Calculated properties

monoclinic Ag<sub>2</sub>MoO<sub>5</sub> (space group C2/c)
functional: r2SCAN
maximum sphere-projected spin moment: 0.33 Bohr magnetons
average spin splitting within 1 eV below the valence band maximum: 0.053 eV
avg. spin splitting (CBM to CBM + 1 eV): 0.039 eV
energy by which the best altermagnetic configuration is favored over the best non-altermagnetic one: 2.3 meV per magnetic atom